Simulation summary

formula & space group & functional & result \\
\hline
Ti$_6$AlSi & P$\bar{6}$m2, hexagonal & r²SCAN & r2SCAN resistivity of a square wire of width 8 nm at 300 K, including any spin-orbit correction 73.8 μΩ-cm; Drude momentum relaxation time of electrons at 300 K in r2SCAN, with any spin-orbit coupling correction included 8.8 fs; r2SCAN Ziman electron-phonon resistivity at 77 K, SOC-corrected where applicable 10.81 μΩ-cm; plasma frequency (r2SCAN, with any SOC correction) 2.47 eV; phonon-limited temperature coefficient of resistivity α (300 K) 0.381 % per K; resistivity anisotropy ρ$_{max}$/ρ$_{min}$ (r2SCAN, with any spin-orbit correction) 2.18 \\
TiNb$_4$Mo$_3$ & Pmmm, orthorhombic & r²SCAN & r2SCAN resistivity of a square wire of width 8 nm at 300 K, including any spin-orbit correction 21.1 μΩ-cm; Drude momentum relaxation time of electrons at 300 K in r2SCAN, with any spin-orbit coupling correction included 7.2 fs; r2SCAN Ziman electron-phonon resistivity at 77 K, SOC-corrected where applicable 2.64 μΩ-cm; plasma frequency (r2SCAN, with any SOC correction) 5.99 eV; temperature coefficient of the phonon-limited resistivity at 300 K (r2SCAN, with any spin-orbit correction) 0.368 % per K; resistivity anisotropy ρ$_{max}$/ρ$_{min}$ (r2SCAN, with any spin-orbit correction) 1.91 \\